Calculated properties

Tl₂HgGeTe₄ (space group I-42m)
functional: r2SCAN+rVV10
enthalpy of formation: -0.2 eV atom⁻¹

LuPoBr (space group Pmmn)
functional: r2SCAN+rVV10
occupied Br 4p band center relative to the valence band maximum: -4.04 eV

Fe₃Co₂Ga₃ (space group R3m)
functional: r²SCAN
enthalpy of formation: -0.1 eV atom⁻¹

TiNbO₃N (space group P2₁)
functional: r²SCAN
calculated bandgap: 2.5 eV

Mg₂Rh₂B (space group Cmmm)
functional: r²SCAN
electric field gradient (EFG) Vzz at boron nuclei: 1.78 ×10²¹ V/m²
ηQ(B): 0.24
absolute value of the nuclear quadrupole coupling constant of boron: 1.75 MHz
highest B NQR frequency: 0.883 MHz

Er2CTe (space group R-3m), temperature: 300
functional: r2SCAN+rVV10
four-phonon scattering rate of heat-carrying phonons normalized to their total rate at 300 K (Boltzmann equation, r2SCAN functional): 11.3 %
phonon mean free path at 50% cumulative lattice thermal conductivity at 300 K (BTE, r2SCAN): 20.7 nm
increase in lattice thermal conductivity on isotopic purification at 300 K (dispersion-corrected r2SCAN): 5.13 %

BaCuAs (space group P-6m2)
functional: r2SCAN + spin-orbit coupling
remark: The undoped crystal's own electrons and holes change the coefficient by 10 μV/K or more up to 10¹⁸ per cm³ at 300 K, up to 10¹⁹ at 600 K and up to 10²⁰ at 900 K, and the second set's often at heavier doping and lower temperature too. Those values hang on the gap, and on giving electrons and holes the same relaxation time. r2SCAN usually makes a gap too narrow. HSE06 gives these bands a gap of 0.55 eV
Seebeck coefficient at zero doping and T = 300 K: 172 μV K⁻¹
Seebeck coefficient at zero doping and T = 600 K: 106 μV K⁻¹
Seebeck coefficient at zero doping and T = 900 K: 85 μV K⁻¹

Ba₂Ti₅O₉ (space group P4/mmm)
functional: GGA-PBEsol
remark: the magnetic order is undecided
total magnetic moment per atom: 0.0 μB per atom